DFT results

When AgSe₃ (P4/mmm, No. 123) is calculated with r2SCAN meta-GGA, the volume of the unit cell (4 atoms) is 92.49 Å³ and the volume per atom is 23.12 Å³.
We ran PET-MAD-S 1.6 (machine-learned potential) on orthorhombic distrontium silicide and found that its volume of the unit cell is 400.2 Å³ and its number of formula units Z is 4.
We ran MACE-MPA-0+D3(BJ) (machine-learned potential) on Li4Sn2SO5 (Cm) and found that its volume of the unit cell is 317.3 Å³ and its number of formula units Z is 2.
When Co₄CuAgAl₂ (Cmmm, No. 65) is calculated with EAM (force field), the volume of the unit cell is 216.2 Å³, the number of atoms in the cell is 16 and the volume per atom is 13.51 Å³.
We ran r2SCAN+D4 on PtRhTe₃ (R-3m, No. 166) and found that its volume of the unit cell (hexagonal axes, 30 atoms) is 709.2 Å³.
When NiPd₄Al (Cmmm, No. 65) is calculated with r2SCAN meta-GGA, the volume of the unit cell (12 atoms) is 166.8 Å³ and the volume per atom is 13.90 Å³.
We ran PET-OMat-S (machine-learned potential) on HfSi₂Ge₃ (P3m1, No. 156) and found that its volume of the unit cell (6 atoms) is 144.3 Å³.
When Co₈N (Fm-3m, No. 225) is calculated with r2SCAN meta-GGA, the volume of the unit cell is 368.6 Å³ and the number of atoms in the cell is 36.
We ran r2SCAN meta-GGA on Ca₂YPd₃ (Cmmm, No. 65) and found that its volume of the unit cell is 518.2 Å³ and its number of atoms in the cell is 24.
We ran r2SCAN meta-GGA on NaAl₂H₇ (Imma, No. 74) and found that its volume of the unit cell is 403.2 Å³ and its number of atoms in the cell is 40.
When Ba₂Pt₂Pd₂Sb₃ (I-4m2, No. 119) is calculated with r2SCAN meta-GGA, the volume of the unit cell is 461.0 Å³ and the number of formula units Z is 2.
When SrAg2Y (Fm-3m) is calculated with DFT-LDA, the volume of the unit cell (Z = 4) is 385.3 Å³ and the volume per atom is 24.08 Å³.
When hexagonal lithium peroxide (P6₃/mmc, No. 194) is calculated with revPBE+D3, the volume of the unit cell (8 atoms) is 64.06 Å³ and the volume per atom is 8.008 Å³.
When Ca₂Pd₂Au (Immm, No. 71) is calculated with r2SCAN meta-GGA, the volume of the unit cell (10 atoms) is 215.5 Å³.
We ran r2SCAN meta-GGA on BaAl₂Se₄ (Cccm, No. 66) and found that its volume of the unit cell (Z = 4) is 819.3 Å³ and its volume per atom is 29.26 Å³.
We ran r2SCAN meta-GGA on Ca₂Pt₉B₆ (R-3m, No. 166) and found that its volume of the unit cell (hexagonal axes, 51 atoms) is 765.0 Å³.